At the HISS+SOC level, SrInBi2 in P4/mmm shows a V/N of 31.5 Å3/atom.